First-principles data

With DFT-r2SCAN, we obtain for Ba3Pd8Bi (R3m) a field gradient Vzz (Bi) of 4.34 ×10²¹ V/m², a field gradient's asymmetry (Bi) of 0.00, a quadrupole coupling size (Bi) of 44.3 MHz and a highest NQR line (Bi) of 7.39 MHz.

With r2SCAN+rVV10, we obtain for AuO2Rb5 (Cmcm, #63) a field gradient Vzz (O) of -1.25 ×10²¹ V/m², a field gradient's asymmetry (O) of 0.49, a quadrupole coupling size (O) of 0.775 MHz and a highest NQR line (O) of 0.223 MHz.

With r2SCAN+rVV10, we obtain for CsI3 (Pnma, #62) a field gradient Vzz (Cs) of -1.81 ×10²¹ V/m², a field gradient's asymmetry (Cs) of 0.51, a quadrupole coupling size (Cs) of 0.150 MHz and a highest NQR line (Cs) of 0.031 MHz.

With r2SCAN+rVV10, we obtain for Br3I4Ta3Te (P3m1, #156) a field gradient Vzz (Br) of -13.7 ×10²¹ V/m², a field gradient's asymmetry (Br) of 0.56, a quadrupole coupling size (Br) of 102 MHz and a highest NQR line (Br) of 53.7 MHz.

With r2SCAN+rVV10, we obtain for C16H34Cu2N8O2PtS4 (P-1) a field gradient Vzz (Cu) of -8.42 ×10²¹ V/m², a field gradient's asymmetry (Cu) of 0.18, a quadrupole coupling size (Cu) of 44.8 MHz, a highest NQR line (Cu) of 22.5 MHz, a field gradient Vzz (O) of 9.87 ×10²¹ V/m² and a field gradient's asymmetry (O) of 0.72.

Calculations on Ca3LaO12Ti4 (Pm, #6) with r2SCAN+U yield a field gradient Vzz (La) of 7.83 ×10²¹ V/m², a field gradient's asymmetry (La) of 0.85, a quadrupole coupling size (La) of 39.0 MHz and a highest NQR line (La) of 7.72 MHz.

Calculations on Cl3RbSr (Pnma, #62) with r2SCAN+rVV10 yield a field gradient Vzz (Rb) of -1.88 ×10²¹ V/m², a field gradient's asymmetry (Rb) of 0.50, a quadrupole coupling size (Rb) of 6.06 MHz, a highest NQR line (Rb) of 3.15 MHz, a field gradient Vzz (Sr) of -0.64 ×10²¹ V/m² and a field gradient's asymmetry (Sr) of 0.89.

Calculations on NbSTa (P4/nmm, #129) with DFT-r2SCAN yield a field gradient Vzz (Ta) of 15.4 ×10²¹ V/m², a field gradient's asymmetry (Ta) of 0.00, a quadrupole coupling size (Ta) of 1179 MHz, a highest NQR line (Ta) of 253 MHz, a field gradient Vzz (Nb) of 0.87 ×10²¹ V/m² and a field gradient's asymmetry (Nb) of 0.00.

With DFT-r2SCAN, we obtain for La2AgZn6 (Fm-3m) a field gradient Vzz (La) of 0.00 ×10²¹ V/m², a field gradient Vzz (Ag) of 0.00 ×10²¹ V/m², a field gradient Vzz (Zn) of -0.79 ×10²¹ V/m², a field gradient's asymmetry (Zn) of 0.00, a quadrupole coupling size (Zn) of 2.35 MHz and a highest NQR line (Zn) of 0.704 MHz.

Calculations on CaRh3B2 (P6/mmm) with DFT-r2SCAN yield a field gradient Vzz (B) of 0.09 ×10²¹ V/m², a field gradient's asymmetry (B) of 0.00, a quadrupole coupling size (B) of 0.090 MHz and a highest NQR line (B) of 0.045 MHz.

With DFT-r2SCAN, we obtain for AuNi2Pt9 (P4/mmm, #123) a field gradient Vzz (Ni) of 4.84 ×10²¹ V/m², a field gradient's asymmetry (Ni) of 0.00, a quadrupole coupling size (Ni) of 19.0 MHz and a highest NQR line (Ni) of 9.48 MHz.

With DFT-r2SCAN, we obtain for Al3La2Pt4Sc (P-4m2, #115) a field gradient Vzz (La) of 6.57 ×10²¹ V/m², a field gradient's asymmetry (La) of 1, a quadrupole coupling size (La) of 32.7 MHz, a highest NQR line (La) of 6.26 MHz, a field gradient Vzz (Sc) of 3.56 ×10²¹ V/m² and a field gradient's asymmetry (Sc) of 0.00.